Simulation summary

Sc₂Tl (P6₃/mmc) / DFT (r2SCAN) / ΔE_hull 0.0 meV atom⁻¹ / E_coh 3.75 eV/atom / Fermi-level density of states 0.42 per eV per atom / unenhanced Sommerfeld coefficient γ 3.00 mJ/(mol K²) / D_calc 7.07 g/cm³ / formation enthalpy with spin-orbit coupling -0.417 eV/atom
Pd3Au2Al (Cmmm) / DFT (r2SCAN) / ΔE_hull 0.0 meV atom⁻¹ / E_coh 4.26 eV/atom / Fermi-level density of states 0.24 per eV per atom / unenhanced Sommerfeld coefficient γ 3.42 mJ/(mol K²) / D_calc 13.2 g/cm³ / formation enthalpy with spin-orbit coupling -0.469 eV/atom
MgAs₂O₆ (P6₃/mcm) / DFT (r2SCAN) / CV,m at 50 K 11.7 J/(mol K) / CV,m at 100 K 45.0 J/(mol K) / CV,m at 200 K 108.9 J/(mol K) / CV,m at 298 K 151.2 J/(mol K) / CV,m at 600 K 200.7 J/(mol K) / CV,m at 1000 K 215.1 J/(mol K)
SrMg₃Pt₂ (C2/m) / DFT (r2SCAN) / ΔE_hull 37 meV atom⁻¹ / E_coh 3.78 eV/atom / Fermi-level density of states 0.38 per eV per atom / unenhanced Sommerfeld coefficient γ 5.34 mJ/(mol K²) / D_calc 7.04 g/cm³ / formation enthalpy with spin-orbit coupling -0.701 eV/atom
Sr₂Ni₂Cu (Immm) / DFT (r2SCAN) / ΔE_hull 92 meV atom⁻¹ / E_coh 3.32 eV/atom / Fermi-level density of states 0.40 per eV per atom / unenhanced Sommerfeld coefficient γ 4.70 mJ/(mol K²) / D_calc 5.63 g/cm³
ordered NiGe₀.₇₅Si₀.₂₅ (P2₁/m) / DFT (r2SCAN) / specific heat (300 K) 0.392 kJ/(kg K) / electronic heat capacity 0.4 J/(mol K)
Pt₃As₂ (Ibam) / DFT (r2SCAN) / ΔE_hull 59 meV atom⁻¹ / E_coh 4.86 eV/atom / Fermi-level density of states 0.26 per eV per atom / unenhanced Sommerfeld coefficient γ 3.10 mJ/(mol K²) / D_calc 14.46 g/cm³ / formation enthalpy with spin-orbit coupling -0.271 eV/atom
Ti2AlN (P63/mmc) / PBEsol+DMFT / Sommerfeld parameter γ 5.228 mJ/(mol K²) [experiment: Sommerfeld coefficient = 5.92 mJ/(mol K²) (MAX phase, low-temperature heat capacity)]
germanium-silicon-tellurium-selenium glass (23 at.% Ge, 5 at.% Si, 62 at.% Te and 10 at.% Se) / r2SCAN+rVV10 (remark: a learned potential made the glass) / phonon entropy Sph (T = 300 K) 5.51 k_B per atom / zero-point vibrational energy 22.7 meV atom⁻¹
NiAuSn (I4/mmm) / PBEsol+DMFT / Sommerfeld parameter γ 6.201 mJ/(mol K²)
Nb₃W (Pm3̄n) / PBEsol+DMFT / Sommerfeld parameter γ 13.952 mJ/(mol K²)
TaNi4P2 (P42/mnm), (001) surface, 7.0 Å film / PBEsol+DMFT / Sommerfeld parameter γ 15.512 mJ/(mol K²)
Ni3Ga4 with Au on 12 of 24 Ni sites and Zn on 16 of 32 Ga sites / DFT (r2SCAN) / volume change on formation from the elements -4.67 % / heat of formation (ΔH_form) -0.254 eV/atom / E(compound) − E(competing phases) 0.062 eV/atom
CoMn₃N₄ (Pm3̄m) / r2SCAN, harmonic / ratio of upper to lower edge energy of the lowest-energy phonon gap with the r2SCAN meta-GGA (taken as 1 if gapless) 1 / phonon zero-point energy computed with the r2SCAN functional 59.2 meV atom⁻¹ / r²SCAN-calculated S_vib at 298 K 149.6 J/(mol K) / harmonic ρc_v(298 K) from r2SCAN 3.84 MJ/(m³·K)
Ba₂Sr₃GaAl₅ (P6̄m2) / DFT (r2SCAN) / ΔE_hull 21 meV atom⁻¹ / E_coh 3.06 eV/atom / Fermi-level density of states 0.63 per eV per atom / unenhanced Sommerfeld coefficient γ 16.4 mJ/(mol K²) / D_calc 3.75 g/cm³
V3Fe8Al (P3m1) / DFT (r2SCAN) / ΔE_hull 147 meV atom⁻¹ / E_coh 4.60 eV/atom / Fermi-level density of states 0.95 per eV per atom / unenhanced Sommerfeld coefficient γ 26.8 mJ/(mol K²) / D_calc 6.83 g/cm³
Fe₂Am₂O₃Se₂ (I4/mmm) / DFT (r2SCAN) / ΔE_hull 61 meV atom⁻¹ / E_coh 5.00 eV/atom / Fermi-level density of states 0.56 per eV per atom / unenhanced Sommerfeld coefficient γ 11.88 mJ/(mol K²) / D_calc 8.97 g/cm³ / formation enthalpy with spin-orbit coupling -1.985 eV/atom
Co₂Ni₅Pt (Pbam) / DFT (r2SCAN) / ΔE_hull 31 meV atom⁻¹ / E_coh 4.83 eV/atom / Fermi-level density of states 1.00 per eV per atom / unenhanced Sommerfeld coefficient γ 18.80 mJ/(mol K²) / D_calc 11.12 g/cm³ / formation enthalpy with spin-orbit coupling -0.027 eV/atom
V₂Fe₃Zn₂ (Cmmm) / DFT (r2SCAN) / ΔE_hull 149 meV atom⁻¹ / E_coh 3.72 eV/atom / Fermi-level density of states 0.52 per eV per atom / unenhanced Sommerfeld coefficient γ 8.54 mJ/(mol K²) / D_calc 7.18 g/cm³
TaV2SiC4 (P3m1), at 4.5 GPa / PBEsol+DMFT / Sommerfeld parameter γ 7.376 mJ/(mol K²)
HfRuSi (Pnma) / PET-OMAD-S (machine-learned potential) / wavenumber of the lowest-lying optical phonon at the Brillouin zone centre (negative if imaginary) 88.33 cm^-1 / orientation-averaged linear thermal expansion coefficient αL(300 K) 8.056 10⁻⁶/K / Grüneisen parameter at room temperature 1.857 / CP(T = 300 K) 68.58 J/(mol K) / standard entropy at 298.15 K 89.31 J/(mol K)
melilite-type K₂CoV₂O₇ / r2SCAN+U / CV,m at 50 K 62 J/(mol K) / CV,m at 100 K 125 J/(mol K) / CV,m at 200 K 192 J/(mol K) / CV,m at 298 K 229 J/(mol K) / CV,m at 600 K 275 J/(mol K) / CV,m at 1000 K 289 J/(mol K)
Bi2Te (P-3m1) / r2SCAN+rVV10 / CV,m at 50 K 49.8 J/(mol K) / CV,m at 100 K 66.6 J/(mol K) / CV,m at 200 K 72.6 J/(mol K) / CV,m at 298 K 73.8 J/(mol K) / CV,m at 600 K 74.7 J/(mol K) / CV,m at 1000 K 74.7 J/(mol K)
Ba₃Pt₂O₉ (R3̄c) / DFT (r2SCAN) / ΔE_hull 68 meV atom⁻¹ / E_coh 4.70 eV/atom / Fermi-level density of states 0.29 per eV per atom / unenhanced Sommerfeld coefficient γ 9.7 mJ/(mol K²) / D_calc 7.76 g/cm³ / formation enthalpy with spin-orbit coupling -1.640 eV/atom
Eu3UO6 (R-3) / DFT (r2SCAN) / ΔE_hull 0.0 meV atom⁻¹ / E_coh 6.38 eV/atom / Fermi-level density of states 1.14 per eV per atom / unenhanced Sommerfeld coefficient γ 26.8 mJ/(mol K²) / D_calc 7.82 g/cm³ / formation enthalpy with spin-orbit coupling -3.498 eV/atom
copper(I) hexafluoroantimonate (CuSbF6) (P3̄1c) / DFT (r2SCAN) / ΔE_hull 62 meV atom⁻¹ / E_coh 3.64 eV/atom / Fermi-level density of states 0.12 per eV per atom / unenhanced Sommerfeld coefficient γ 2.32 mJ/(mol K²) / D_calc 4.42 g/cm³ / formation enthalpy with spin-orbit coupling -2.171 eV/atom
Sr₂IrCu (R3m) / r2SCAN+rVV10 / ΔE_hull 18 meV atom⁻¹ / E_coh 4.06 eV/atom / Fermi-level density of states 0.51 per eV per atom / unenhanced Sommerfeld coefficient γ 4.84 mJ/(mol K²) / D_calc 5.87 g/cm³ / formation enthalpy with spin-orbit coupling -0.141 eV/atom
Ca₃NTe (Pm3̄m) / DFT (r2SCAN) / ΔE_hull 115 meV atom⁻¹ / E_coh 3.87 eV/atom / Fermi-level density of states 0.31 per eV per atom / unenhanced Sommerfeld coefficient γ 3.70 mJ/(mol K²) / D_calc 3.82 g/cm³ / formation enthalpy with spin-orbit coupling -1.200 eV/atom
TaTiPtSe₆ (Cm), at 0.5 GPa / PBEsol+DMFT / Sommerfeld parameter γ 12.312 mJ/(mol K²)
copper ditelluride (CuTe2) (P3̄m1) / r2SCAN+rVV10 / ΔE_hull 31 meV atom⁻¹ / E_coh 3.06 eV/atom / Fermi-level density of states 0.50 per eV per atom / unenhanced Sommerfeld coefficient γ 3.51 mJ/(mol K²) / D_calc 7.59 g/cm³ / formation enthalpy with spin-orbit coupling -0.016 eV/atom
CsCuO (Cmcm) / r2SCAN+rVV10, harmonic / ratio of upper to lower edge energy of the lowest-energy phonon gap with the r2SCAN meta-GGA (taken as 1 if gapless) 1.18 / phonon zero-point energy computed with the r2SCAN functional 39.3 meV atom⁻¹ / r²SCAN-calculated S_vib at 298 K 113.1 J/(mol K)
ScZr3Ir4 (Pmmm) / DFT (r2SCAN) / ΔE_hull 87 meV atom⁻¹ / E_coh 7.12 eV/atom / Fermi-level density of states 0.74 per eV per atom / unenhanced Sommerfeld coefficient γ 13.92 mJ/(mol K²) / D_calc 12.92 g/cm³ / formation enthalpy with spin-orbit coupling -0.910 eV/atom